Computed values

When GdBiBr6 [C2] is calculated with r²SCAN+rVV10, the Gd-site V_zz is 1.70 ×10²¹ V/m², the electric field gradient asymmetry η at the gadolinium nucleus is 0.06, the Gd quadrupolar coupling constant C_Q (absolute value) is 52.3 MHz, the highest-frequency Gd NQR line is 26.1 MHz, the Bi-site V_zz is 0.179 ×10²¹ V/m² and the electric field gradient asymmetry η at the bismuth nucleus is 0.84.

When CoNi2 [C2/m] is calculated with r²SCAN, the average QTAIM atomic volume of Co is 10.4 Å3 and the average QTAIM atomic volume of Ni is 10.9 Å3.

When electrons in Mg2HgZnS4 [I-42m] is calculated with r²SCAN with spin–orbit coupling, the thermoelectric power at 300 K and a carrier density of 1e+18 cm⁻³ is -306 μV/K, the thermoelectric power at 300 K and a carrier density of 1e+19 cm⁻³ is -131 μV/K and the thermoelectric power at 300 K and a carrier density of 1e+20 cm⁻³ is -36 μV/K.

When triclinic Pt₅SbSr [P-1, no. 2] is calculated with r²SCAN, the lattice parameter a is 5.420 Å, the lattice parameter b is 5.420 Å and the lattice parameter c is 10.81 Å.

We ran PBEsol on orthorhombic CNb₂ [Pnma, no. 62] and found that its mean atomic volume is 13.8 A^3/atom.

We ran r²SCAN on orthorhombic NpO₅Pb₂ [Immm, no. 71] and found that its hull distance is 2 meV/atom, its cohesion energy is 5.22 eV per atom, its crystal density is 9.27 g/cm3 and its SOC-corrected formation energy is -2.145 eV per atom.

When the point defect Sn_{In} in tetragonal Ba₄In₂Se₅Te₂ [P4/mbm, no. 127] is calculated with r²SCAN+rVV10 with HSE06 band edges, the number of unpaired electrons in the +1 charge state is 0.00, the number of unpaired electrons in the 0 charge state is 1 and the number of unpaired electrons in the -1 charge state is 0.00.

When monoclinic Br₆KNp₂ [C2/m, no. 12] is calculated with r²SCAN+rVV10, the Np–Br nearest-neighbor distance is 2.91 Å and the K–Br nearest-neighbor distance is 3.21 Å.

We ran r²SCAN on Sc6RuZn5 [Cmmm] and found that its average Bader charge of Sc is 1.46 e, its average Bader charge of Ru is -2.22 e and its average Bader charge of Zn is -1.31 e.

When cubic GaRhSn [F-43m, no. 216] is calculated with r²SCAN (remark: metallic, and in good metals electrons carry most of the heat), the B/G ratio is 4.14, the longitudinal sound velocity is 4.27 km/s, the shear sound velocity is 1.83 km/s, the average speed of sound is 2.07 km/s, the θ_Debye is 231 K and the minimum lattice thermal conductivity κ_min is 0.62 W m⁻¹ K⁻¹.

We ran r²SCAN+D3(BJ)-ATM on Rh2O3(II)-type In₂O₃ (+4.5% isotropic strain within the (001) plane) (remark: doubtful) and found that its total (electronic + ionic) dielectric constant is 16.6.

We ran the study of a defect (r²SCAN, against HSE06's band edges) on the point defect O_{N} in orthorhombic Ca₂NNaTe [Imma, no. 74] and found that its defect formation energy at mid-gap under the most favorable growth conditions is 0.05 eV.